| Compound | Symmetry | Method | Remark | Result |
|---|---|---|---|---|
| BaMgF4 | Cmc21 | r2SCAN+rVV10 | - | volume of the conventional unit cell 340.3 Å³; number of atoms in the cell 24; volume per atom 14.18 Å³ |
| HgPtPdTe3 | C2/m | PW91 | - | volume of the conventional unit cell (24 atoms) 614.9 Å³ |
| AuCuZn2Si2 | F222 | GGA-PBEsol | - | volume of the conventional unit cell 360.3 Å³; number of formula units Z 4; volume per atom 15.01 Å³ |
| Mn3Ag2 | I4/mmm | PET-OMat-S (machine-learned potential) | - | volume of the conventional unit cell 147.9 Å³; number of formula units Z 2 |
| Sn2CaTe3 | P-3m1 | HSE | - | volume of the conventional unit cell 195.8 Å³; number of atoms in the cell 6; volume per atom 32.64 Å³ |
| GeTe2 | I-42d | PET-OMat-S (machine-learned potential) | doubtful: it relaxed to a cell whose proportions differ from the given one's by over 8% | volume of the conventional unit cell (12 atoms) 444.9 Å³; volume per atom 37.08 Å³ |
| GaAgP2Se6 | C2 | DFT-LDA | - | volume of the conventional unit cell (20 atoms) 445.8 Å³ |
| Zr4N2SbS | P-6m2 | GGA-PBEsol | - | volume of the conventional unit cell (8 atoms) 125.8 Å³ |
| SnSiO4 | C2221 | r²SCAN | - | volume of the conventional unit cell (24 atoms) 386.3 Å³; volume per atom 16.10 Å³ |
| CuAu5 | P4/mmm | PET-MAD-S 1.6 (machine-learned potential) | - | volume of the conventional unit cell (6 atoms) 100.5 Å³ |
| 1T-PtSe2 | P-3m1 | PBE+D3(BJ) | - | volume of the conventional unit cell 59.23 Å³; number of atoms in the cell 3; volume per atom 19.74 Å³ |
| MnY2Zn3 | P4/mmm | r²SCAN | - | volume of the conventional unit cell 118.6 Å³; number of formula units Z 1 |
| ZnNiLa2 | Fm-3m | PET-OMat-S (machine-learned potential) | - | volume of the conventional unit cell 391.1 Å³; number of formula units Z 4 |
| ZnNiTi | P6_3/mmc | r²SCAN | - | volume of the conventional unit cell 157.9 Å³; number of formula units Z 4 |
| FeRe3 | P6_3/mmc | r²SCAN | - | volume of the conventional unit cell (Z = 2) 110.6 Å³ |
| LuNi2Si2 | I4/mmm | PET-OMat-S (machine-learned potential) | - | volume of the conventional unit cell 144.8 Å³; number of atoms in the cell 10 |
| Zn3Co4Mg | P4/mmm | rVV10 | - | volume of the conventional unit cell 102.4 Å³; number of atoms in the cell 8; volume per atom 12.80 Å³ |
| AlIn4N5 | Cm | r²SCAN | - | volume of the conventional unit cell 288.7 Å³; number of formula units Z 2; volume per atom 14.44 Å³ |
| GaAlAuCuTa8 | P422 | r²SCAN | - | volume of the conventional unit cell (Z = 1) 204.3 Å³; volume per atom 17.02 Å³ |
| TiY2N2 | P6_3/mmc | r²SCAN | - | volume of the conventional unit cell (Z = 2) 165.4 Å³ |
| Cs2HAuBr6 | I4/mmm | GGA-PBEsol | - | volume of the conventional unit cell 636.7 Å³; number of formula units Z 2 |
| Pt2Pd2GeSi3 | Pm | MACE-MPA-0 (machine-learned potential) | - | volume of the conventional unit cell 123.0 Å³; number of atoms in the cell 8 |
| Ga2TiIn | P4/mmm | AM05 | - | volume of the conventional unit cell (Z = 1) 68.09 Å³ |
| RhNbGe | F-43m | WC | - | volume of the conventional unit cell (12 atoms) 207.5 Å³; volume per atom 17.29 Å³ |
| m-NbLaO4 | - | r2SCAN+D4 | - | volume of the conventional unit cell 332.6 Å³; number of formula units Z 4 |
| TiW3C4 | Pmm2 | r²SCAN | - | volume of the conventional unit cell (8 atoms) 83.74 Å³ |
| GaInAs2 | P3m1 | DFT-LDA | - | volume of the conventional unit cell (4 atoms) 98.91 Å³; volume per atom 24.73 Å³ |
| Zr2LaNaO6 | Fm-3m | GGA-PBE | - | volume of the conventional unit cell (Z = 4) 568.3 Å³ |
| SnMn4Mg | F-43m | HSE | - | volume of the conventional unit cell 311.4 Å³; number of atoms in the cell 24 |
| Mo2O5 | Pmmn | r2SCAN+U | - | volume of the conventional unit cell (Z = 2) 192.5 Å³ |
| Au12Pb3Sb | Fmm2 | r²SCAN | - | volume of the conventional unit cell (Z = 4) 1343 Å³ |
| Cu3Ag2Pt | P2/m | HSE | - | volume of the conventional unit cell 86.29 Å³; number of formula units Z 1 |